Calculated properties

Task: estimate the r2SCAN+rVV10 result for dinickel silicide (101) (Pnma) on a Ba4As2O(110) (I4/mmm) substrate (remark: this method failed a lab check: work of separation).
Answer: interface separation energy 1.28 J m-2

Q: What does r2SCAN+U give for monoclinic Ba2Co(BO3)2 in C2/m?
A: The E_above_hull is 0.0 meV per atom and the density ρ is 5.09 g/cm^3.

Q: What does r2SCAN meta-GGA give for orthorhombic BaNiTiS3 in Cmcm?
A: The shear modulus is 45.7 GPa, the Young's modulus (Y) is 114 GPa, the Poisson's coefficient ν is 0.25, the density ρ is 4.84 g/cm^3, the bulk modulus B is 75.8 GPa and the universal anisotropy is 0.33.

Q: What does HSE06 hybrid DFT give for the phosphorus-boron pair (PGe–BSi) in zincblende SiGe in F-43m (atomically ordered alloy) (remark: B_Si–P_Ge(0) can rearrange into a lower defect; shallow levels aren't counted)?
A: The only stable charge state is 0 e.